Calculated properties

| Formula | Space group | Method | Average atomic basin volume of bismuth from Bader analysis [Å3] | Average atomic basin volume of palladium from Bader analysis [Å3] | Average atomic basin volume of platinum from Bader analysis [Å3] | Average atomic basin volume of oxygen from Bader analysis [Å3] |
|---|---|---|---|---|---|---|
| bismuth palladium platinum oxide BiPdPtO6 | P-31c, trigonal | r2SCAN | 16.4 | 10.8 | 12.1 | 12.1 |